Calculated properties

MgHg4S5 (I-4m2) by PBEsol => cell volume V 495.0 Å³, number of atoms in the cell 20
V4NbC4 (I4/m, #87) by PBEsol => volume of the unit cell (Z = 2) 181.8 Å³
ordered Mg0.5Cd0.5SnO3 (Cm, #8) by PBE => cell volume 273.3 Å³, number of atoms in the cell 20, volume per atom 13.67 Å³
silver fluoride (AgF) (P63/mcm, #193) by r2SCAN => cell volume 190.7 Å³, number of formula units Z 6